r²SCAN+U gives CoRuO4 [P21/c] an electron band mass of 5.80 m_0. r2SCAN meta-GGA predicts that K2B2Se3O10 [Pnma, No. 62] has an electron band mass of 2.60 m_0. r²SCAN+rVV10 gives TlNaB2Br8 [R-3, No. 148] an electron band mass of 1.50 m_0. r²SCAN+rVV10 predicts that C14H8Br2O2 [P21212] has an electron band mass of 7.30 m_0. GLLB-SC gives SiSSe [P21/c, No. 14] (+2% [001] uniaxial strain) an electron band mass of 0.78 m_0. r2SCAN meta-GGA predicts that K3NbO9P2 [P21/c, No. 14] has an electron band mass of 2.70 m_0. r²SCAN+U predicts that RbVBP2O9H [P21/c, No. 14] has an electron band mass of 19.00 m_0. r²SCAN+D3(BJ) predicts that K2PBr5 [I4mm, No. 107] has an electron band mass of 0.55 m_0. r²SCAN+U predicts that NiAgLi2F6 [P1, No. 1] has an electron band mass of 3.70 m_0. r²SCAN+rVV10 gives PSe [C2/m, No. 12] an electron band mass of 0.31 m_0. r²SCAN+rVV10 predicts that DyPbTlBr6 [P-31c, No. 163] has an electron band mass of 1.50 m_0. r²SCAN+U predicts that BaLaCrO4 [I4mm] has an electron band mass of 0.68 m_0.